Ag$_3$TaS$_4$ [P$\bar{4}$3m] by r2SCAN+rVV10 -> maximum sulfur nuclear quadrupole resonance (NQR) frequency 2.47 MHz
elpasolite cesium lithium yttrium bromide by r2SCAN+rVV10 -> maximum bromine nuclear quadrupole resonance (NQR) frequency 37.4 MHz
Fr$_2$KGaCl$_6$ [Fm$\bar{3}$m] by r2SCAN+rVV10 -> maximum chlorine nuclear quadrupole resonance (NQR) frequency 12.4 MHz
LiPt2CdGa2 [P-3m1] by r²SCAN -> maximum gallium nuclear quadrupole resonance (NQR) frequency 10.1 MHz
LaMn$_3$Sc$_4$O$_{12}$ [Im$\bar{3}$] by r2SCAN+U -> maximum oxygen nuclear quadrupole resonance (NQR) frequency 0.817 MHz
Fr$_2$TlCuBr$_6$ [Fm$\bar{3}$m] by r2SCAN+rVV10 -> maximum bromine nuclear quadrupole resonance (NQR) frequency 141 MHz
Fr2LiTlCl6 [Fm-3m] by r2SCAN+rVV10 -> maximum chlorine nuclear quadrupole resonance (NQR) frequency 14.6 MHz
Ba2InSnO6 [Fm-3m] by r²SCAN -> maximum oxygen nuclear quadrupole resonance (NQR) frequency 1.25 MHz